triclinic C<sub>10</sub>H<sub>18</sub>Br<sub>2</sub>N<sub>4</sub>S<sub>2</sub>Sn [P-1, triclinic], at 0.5 GPa by PET-OMat-S+D3(BJ) (machine-learned potential) (remark: without LO-TO splitting) => ω<sub>max</sub>(Γ) 3272 cm-1
rhombohedral Bi<sub>6</sub>SiTe<sub>10</sub> [R-3m, rhombohedral] by r²SCAN+rVV10 => mean Bi Bader volume 27.2 Å3, mean Si Bader volume 19.5 Å3, mean Te Bader volume 39.0 Å3
AuAsTe4 [C2/m] by r²SCAN+rVV10 => density of states at the Fermi energy including spin-orbit interaction 0.46 per eV per atom
TaCrFe4 [P-3m1] by r²SCAN => site-resolved magnetic moment (Ta) -0.28 μB, site-resolved magnetic moment (Cr) -3.46 μB